First-principles data

compound; space group; theory; result
Pb8Cr7PoO32; P1; r²SCAN; "unit cell volume 722.9 Å³; number of atoms in the cell 48"
molybdenum rhenium sulfide MoReS4; P-6m2; PBE+D3(BJ); unit cell volume (Z = 1) 101.7 Å³
In7AlN6Sb2; Pm; BLYP; "unit cell volume 354.7 Å³; number of formula units Z 1"
CrGeN2; P63/mmc; OFR2; "unit cell volume (Z = 2) 80.78 Å³; volume per atom 10.10 Å³"
lanthanum aluminum tungsten oxide LaAlWO6; P-31c; r²SCAN; "unit cell volume 230.4 Å³; number of formula units Z 2"
vanadium silicide VSi2; I4/mmm; r²SCAN; "unit cell volume (6 atoms) 75.30 Å³; volume per atom 12.55 Å³"
hafnium zirconium tin oxide HfZr3SnO10; R3m; r²SCAN; unit cell volume (hexagonal axes, 45 atoms) 491.2 Å³
strontium calcium yttrium selenide SrCa2YSe4; P2/m; r2SCAN+rVV10; unit cell volume (8 atoms) 208.4 Å³
CrW2Se4S2; Pc; r2SCAN+rVV10; "unit cell volume 350.5 Å³; number of atoms in the cell 18"
HfNi4Ir intermetallic; F-43m; r²SCAN; "unit cell volume (24 atoms) 298.3 Å³; volume per atom 12.43 Å³"
PbCu2SnTe3; Pnma; r2SCAN+rVV10; "unit cell volume 802.5 Å³; number of formula units Z 4; volume per atom 28.66 Å³"
PI3; P63; rev-vdW-DF2; unit cell volume (Z = 2) 308.2 Å³